Computed values

Formula; Space group; System; measured; Functional; Remark; Result
IrPt4; I4/m, No. 87; -; -; DFT-r2SCAN; -; N(E) within ~0.2 eV of EF 1.459 states/eV per atom
Cu2O(110) on RbSmO2(10-14), coincidence cell 2; -; -; -; r2SCAN+rVV10 with HSE06 band edges; 4f levels left out; "valence-band offset (film minus the substrate) 1.64 eV; conduction-band offset (film minus the substrate) -1.30 eV"
Nb2RuPdSn2; I-42d, No. 122; -; -; DFT-r2SCAN; -; "high-frequency dielectric constant 24.0; ionic permittivity 11.0; index of refraction 4.90; birefringence Δn 0.002; normal-incidence reflectance below the band gap 0.437; electronic part of the polarisability (αel) 25.1 Å³ per formula unit"
tantalum dioxide; C2/m, No. 12; -; TaO2 (P42/mnm): density 9950 kg/m³; r2SCAN+rVV10; -; "theoretical density 8.81 g/cm3; E_hull (compound itself excluded from the hull) 132 meV per atom; cohesive energy per atom 7.48 eV atom⁻¹"
LaCoAsO6; C2, No. 5; -; -; r2SCAN+U; -; average spin moment per Co atom including induced moments 1 μ_B
SnGe2Si4; P1, No. 1; point defect As_Sn (next to 1 Ge, 1 Si and 2 Sn), 1 in every 4 substituted; -; DFT-HSE06; -; N(E) within ~0.4 eV of EF 0.172 states/eV per atom
Al(SeO4)F; C2/c, No. 15; -; -; DFT-r2SCAN; -; "Pugh's ratio B/G 1.70; longitudinal sound velocity 6.17 km/s; transverse acoustic velocity 3.54 km/s; Debye-averaged speed of sound 3.94 km/s; TD 512 K; minimum lattice thermal conductivity 1.4 W/mK"
ordered In0.2Ga0.8S; Pnnm, No. 58; -; -; DFT-HSE06; -; calculated band gap Eg 2.48 eV
Mg3AgZn2; P4/mmm; -; -; DFT-r2SCAN; -; "mean atoms-in-molecules (AIM) basin volume for Mg 6.4 Å³; mean atoms-in-molecules (AIM) basin volume for Ag 30.0 Å³; mean atoms-in-molecules (AIM) basin volume for Zn 28.2 Å³"
LaMg3N3; Pc, No. 7; -; -; DFT-r2SCAN; -; mean atomic volume 14.0 Å^3/atom
GaAl2P3; C222; -; -; WC; -; mean atomic volume 20.5 Å^3/atom
AgBS2; I-42d, No. 122; -; -; MGGAC; -; calculated direct gap Eg,dir 2.846 eV
RbCaRu2O8; P-3m1; -; -; DFT-r2SCAN; -; formation enthalpy -1.46 eV atom⁻¹
Mg2Zn3SSe4; R3m, No. 160; -; -; SevenNet-0 (machine-learned potential); -; mean atomic volume 24.2 Å^3/atom
Ni3Ir; P63/mmc; -; -; DFT-r2SCAN; -; "Vzz at the Ni nucleus 1.94 ×10²¹ V/m²; magnitude of the Ni quadrupole coupling constant 7.58 MHz; maximum nickel nuclear quadrupole resonance (NQR) frequency 3.86 MHz"
Al5N2PAs2; Cm, No. 8; -; -; PET-OMat-S (machine-learned potential); -; bulk modulus B 97 GPa
amorphous Y0.9Sc0.1O1.5 on 4H-SiC; -; -; -; r2SCAN with hybrid band edges; a learned potential made the glass; hole injection barrier 2.412 eV
Ga6TeSe5; P3m1, No. 156; point defect Fe_Ga (site 1 of 6), 1 in every 18 substituted; -; r2SCAN+D3(BJ); -; "total spin magnetic moment of the cell 4.963 μ_B; highest spin magnetic moment among all atomic sites 3.642 μ_B"
NiSb2(010)/Gd3NbO7(100) interface; -; -; -; r2SCAN+rVV10; -; d_min (film–substrate) 2.07 angstrom
monoclinic Na2Co2TeO6; -; -; -; DFT-HSE06; doubtful: the cells may differ in a second way, such as a distortion that only some of them made, so their differences needn't come from the stated change; calculated band gap Eg 1.15 eV
CaLaAsTe; R3m; -; -; r2SCAN+D3(BJ); -; formation enthalpy -1.85 eV atom⁻¹
Y2SnAs; Cmcm; -; -; r2SCAN+rVV10; -; "imaginary part of the interband dielectric function at 3 eV 14; imaginary part of the interband dielectric function at 5 eV 8.7"
Tl2PaTaO6; Fm-3m, No. 225; -; -; DFT-r2SCAN; -; "energy above the convex hull 29 meV per atom; cohesive energy per atom 6.24 eV atom⁻¹; theoretical density 10.21 g/cm3; formation energy E_f calculated with spin–orbit coupling (SOC) -2.658 eV atom⁻¹"
MnIn2AlSe6; C2/c, No. 15; -; -; r2SCAN+rVV10; -; density of states at the Fermi level 0.086 per eV per atom
Sc3Pd3In2Sn; Amm2; -; -; DFT-r2SCAN; -; formation enthalpy -0.85 eV atom⁻¹
phosphorene/PtTe2 van der Waals heterostructure; -; -; -; r2SCAN+rVV10 with HSE06 band edges; -; conduction-band offset (top layer minus the bottom layer) 0.178 eV
WFe14Al; P4/mmm, No. 123; -; -; DFT-r2SCAN; -; theoretical density 8.57 g/cm3
hexagonal strontium aluminate; P6_3, No. 173; point defect Sr_i, optimal growth conditions for forming the defect; -; r2SCAN with HSE06 band edges; further charges may be stable; defect formation energy of the +2 charge state for EF at the valence band edge -6.84 eV
anti-Ruddlesden–Popper Ca4As2O; -; -; -; r2SCAN + spin-orbit coupling; -; intrinsic S at T = 900 K (DOS scattering model) -756 μV K⁻¹
kesterite Ag2ZnGeS4; -; -; -; DFT-r2SCAN; -; "rms vibrational amplitude of silver along a single axis at T = 298 K 0.173 angstrom; rms vibrational amplitude of zinc along a single axis at T = 298 K 0.124 angstrom; rms vibrational amplitude of germanium along a single axis at T = 298 K 0.099 angstrom; rms vibrational amplitude of sulfur along a single axis at T = 298 K 0.118 angstrom"
ordered Si0.5Ge0.1Sn0.4; R3m, No. 160; -; -; DFT-PBEsol; -; bulk modulus B 64 GPa
InxAl1−xP (x = 0.5)/GaAs heterojunction grown on GaAs(110); -; -; the interface of GaAs with In0.5Al0.5P: valence band offset 0.62 eV (GaAs's edge is the higher); HSE06 + spin-orbit coupling; -; "valence-band offset (first layer minus the second layer) -0.750 eV; calculated band gap of the first layer 2.168 eV; calculated band gap of the second layer 1.304 eV"